Formula, Space group, Method, Remark, Result
ZnHgSeTe, "Pmm2, #25", PET-OMat-S (machine-learned potential), -, unit-cell volume 120.1 Å³; number of formula units Z 1
ScGaAl2As4, "C2/m, #12", PET-OMat-S (machine-learned potential), -, unit-cell volume (16 atoms) 313.5 Å³; volume per atom 19.60 Å³
Se, "C2/m, #12", vdW-DF, -, unit-cell volume 574.2 Å³; number of atoms in the cell 16; volume per atom 35.89 Å³
Tb2Ni3B6, "Cmmm, #65", DFT-PBE, -, unit-cell volume (22 atoms) 233.6 Å³
MnFe5CoGe, Cm, DFT (r2SCAN), doubtful, unit-cell volume 190.0 Å³; number of formula units Z 2
CuAu-ordered Ga2SbAs, P-4m2, DFT-PBEsol, -, unit-cell volume 104.9 Å³; number of atoms in the cell 4; volume per atom 26.23 Å³
Mg3N2, "R-3c, #167", DFT (LDA), -, "unit-cell volume (hexagonal axes, Z = 6) 348.9 Å³; volume per atom 11.63 Å³"
TaWCo4, "F-43m, #216", MACE-MPA-0 (machine-learned potential), -, unit-cell volume (24 atoms) 296.6 Å³
chalcopyrite AgInS2, -, hybrid DFT (HSE06), -, unit-cell volume (Z = 4) 396.9 Å³
Ra2ZnPuO6, "Fm-3m, #225", DFT (r2SCAN), -, unit-cell volume (40 atoms) 604.8 Å³
BeZnSe2, P1, DFT-PBEsol, doubtful: it relaxed to a cell whose proportions differ from the given one's by over 8%, unit-cell volume 156.0 Å³; number of formula units Z 2
CaPt2Zn2, "I4/mmm, #139", r²SCAN+rVV10, -, unit-cell volume (10 atoms) 182.9 Å³